Simulation summary

* Ba2SrY2Cu2PtO10 (C2/m): DFT (r2SCAN) square root of the per-axis mean-square displacement (MSD) of Ba at 298 K 0.093 Å, square root of the per-axis mean-square displacement (MSD) of Sr at 298 K 0.082 Å, square root of the per-axis mean-square displacement (MSD) of Y at 298 K 0.066 Å, square root of the per-axis mean-square displacement (MSD) of Cu at 298 K 0.073 Å, square root of the per-axis mean-square displacement (MSD) of Pt at 298 K 0.058 Å, square root of the per-axis mean-square displacement (MSD) of O at 298 K 0.086 Å
* FePdSb6 (C2/m): DFT (r2SCAN) Bader partial charge averaged over Fe sites -0.09 e, Bader partial charge averaged over Pd sites -0.55 e, Bader partial charge averaged over Sb sites 0.11 e
* MnFe2Ga3 (Cmmm): MACE-MPA-0 (machine-learned potential) cell volume per atom 13.3 A^3/atom
* glassy (ZrO2)0.895(Y2O3)0.105: r2SCAN+rVV10 (remark: a learned potential made the glass) isochoric specific heat capacity from harmonic phonons at 100 K 0.179 kJ/(kg K), isochoric specific heat capacity from harmonic phonons at 150 K 0.281 kJ/(kg K), isochoric specific heat capacity from harmonic phonons at 200 K 0.360 kJ/(kg K), isochoric specific heat capacity from harmonic phonons at 250 K 0.417 kJ/(kg K), isochoric specific heat capacity from harmonic phonons at 300 K 0.458 kJ/(kg K), isochoric specific heat capacity from harmonic phonons at 400 K 0.509 kJ/(kg K)